## beta-Si<sub>3</sub>N<sub>4</sub>, (H<sub>i</sub>–H<sub>i</sub>) defect complex
HSE06 hybrid DFT results
binding energy of the complex (H<sub>i</sub><sup>+</sup> + H<sub>i</sub><sup>+</sup> ⇌ (H<sub>i</sub>–H<sub>i</sub>)<sup>2+</sup>, energy cost of separating the pair): -0.84 eV
binding energy of the complex (H<sub>i</sub><sup>-</sup> + H<sub>i</sub><sup>+</sup> ⇌ (H<sub>i</sub>–H<sub>i</sub>)<sup>0</sup>, energy cost of separating the pair): 3.03 eV
binding energy of the complex (H<sub>i</sub><sup>-</sup> + H<sub>i</sub><sup>-</sup> ⇌ (H<sub>i</sub>–H<sub>i</sub>)<sup>2-</sup>, energy cost of separating the pair): -0.37 eV

## wurtzite AlN (space group P6<sub>3</sub>mc), (Ge<sub>Al</sub>–Be<sub>Al</sub>) defect complex
PBE0 results
binding energy of the complex (Be<sub>Al</sub><sup>0</sup> + Ge<sub>Al</sub><sup>+</sup> ⇌ (Be<sub>Al</sub>–Ge<sub>Al</sub>)<sup>+</sup>, energy cost of separating the pair): 0.09 eV
binding energy of the complex (Be<sub>Al</sub><sup>-</sup> + Ge<sub>Al</sub><sup>+</sup> ⇌ (Be<sub>Al</sub>–Ge<sub>Al</sub>)<sup>0</sup>, energy cost of separating the pair): 0.65 eV
binding energy of the complex (Be<sub>Al</sub><sup>-</sup> + Ge<sub>Al</sub><sup>-</sup> ⇌ (Be<sub>Al</sub>–Ge<sub>Al</sub>)<sup>2-</sup>, energy cost of separating the pair): -0.21 eV